Computed values

Compound  Space group  Method  Mean Bader charge (N) [e]  Mean Bader charge (H) [e]  Mean Bader charge (Mn) [e]  Mean Bader charge (C) [e]  Mean Bader charge (O) [e]  Mean Bader charge (S) [e]
C16H12BrMnN2O3S  #2  r2SCAN+rVV10  -1.29  0.09  1.21  0.28  -1.21  0.09